Simulation summary

manganese germanium phosphide (space group I-42d) / HSE06 / lattice parameter along the a axis: 5.646 Å / unit-cell parameter c: 10.606 Å
(120) AlSiCN surface (space group Pmn21) / r²SCAN / γ_surf: 2.6 J/m²
Hg2P2O7·2H2O (space group P-1), n-type conduction / r2SCAN+SOC / thermopower S with 1e+18 carriers/cm³ at 600 K: -499 uV/K / thermopower S with 1e+19 carriers/cm³ at 600 K: -303 uV/K / thermopower S with 1e+20 carriers/cm³ at 600 K: -128 uV/K
Hg2MnTa2Se6 (space group C2/m) / r2SCAN+rVV10 / absolute value of eQV_zz/h at the tantalum nucleus: 916 MHz / Ta NQR frequency ν_NQR (highest line): 196 MHz
FeAl2O4 (space group I41/amd), at 300 K / r2SCAN+U / lattice thermal conductivity κL in the a direction: 16 W m-1 K-1 / lattice thermal conductivity along the b axis: 16 W m-1 K-1 / lattice thermal conductivity along the c axis: 14 W m-1 K-1
AgZn2InTe4 (space group I-42m), substitutional Sr impurity at the Ag site, in the growth regime where the defect forms most readily / r2SCAN+rVV10 with HSE06 band edges / formation energy at the VBM for charge state +1: 1.10 eV / formation energy at the VBM for charge state -1: 3.74 eV
Ba2SbAs2 (space group P4/mbm) / r2SCAN+rVV10 / DOS(EF) (with SOC): 0.59 per eV per atom
Y3Co2Sn4 (space group C2/m) / r²SCAN / maximum local spin magnetic moment μ_spin within a sphere: 1.53 Bohr magnetons
copper monoxide (space group P42/mmc), at T = 600 K / r²SCAN / lattice thermal conductivity along the a axis within a single 100 nm grain: 18 W m-1 K-1 / intragranular κ_lat along the b axis (grain size 100 nm): 18 W m-1 K-1 / c-axis lattice thermal conductivity of a single 100 nm grain: 11 W m-1 K-1
SrGaAsO (space group P63mc), electrons / HSE06+SOC / thermopower S with 1e+18 carriers/cm³ at 900 K: -536 uV/K / thermopower S with 1e+19 carriers/cm³ at 900 K: -342 uV/K / thermopower S with 1e+20 carriers/cm³ at 900 K: -181 uV/K
monoclinic gallium sesquioxide / Boltzmann equation in r2SCAN / Wigner coherence term as a fraction of the total lattice thermal conductivity at 300 K (r2SCAN, Boltzmann transport): 1.76 % / anisotropy factor κ_lat(max)/κ_lat(min) at T = 300 K from the BTE with the r2SCAN meta-GGA: 1.65 / lowest directional κL at 300 K (r2SCAN, phonon BTE): 13.49 W m-1 K-1 / average relative linewidth ⟨Γ/ω⟩ at 300 K from the r2SCAN phonon Boltzmann equation: 1.33 % / avg. lattice thermal conductivity (LTC) at 300 K with the r2SCAN meta-GGA: 17.5 W m-1 K-1 [measured: thermal conductivity 21 W/(m K) (β)]
MgHg2Se2S (space group Cmc21), B interstitial / r2SCAN+rVV10 / change in total magnetic moment of the cell on adding one B atom: 0.00 Bohr magnetons